rhombohedral Ba₂MgMoO₆ (space group R3̄m) was studied in r²SCAN+rVV10, where its unit-cell volume (hexagonal axes, 60 atoms) equals 817.2 Å³.
Within r²SCAN+U, orthorhombic Rb₂CrSe₃ (space group Cmcm) is found to have a unit-cell volume (24 atoms) of 755.5 Å³ and a volume per atom of 31.48 Å³.
orthorhombic RbY₂F₇ (space group Cmmm) was studied in DFT (r2SCAN), where its unit-cell volume (Z = 2) equals 344.6 Å³.
Within DFT (PBEsol), Sn2TiO4 (space group P42/mbc) is found to have a unit-cell volume (28 atoms) of 424.7 Å³.